{"formula": "c-Zr3N4", "sg": "I-43d", "experiment": "Zr3N4 (phase not stated): refractive index = 3.2", "xc": "r²SCAN", "maximum Pockels coefficient r_max [pm/V]": 1.39, "maximum n³r [pm/V]": 52.6, "max. EO figure of merit n³r/εr (εr parallel to the field) [pm/V]": 1.19, "n": 3.354}